DFT results

Within GFN1-xTB (tight binding), 2H-WSSe is found to have a volume of the unit cell of 106.6 Å³ and a number of formula units Z of 2.
Mg2Si in Fm-3m was studied in MACE-MPA-0 (machine-learned potential), where its conventional cell volume equals 255.2 Å³, its number of formula units Z equals 4 and its volume per atom equals 21.27 Å³.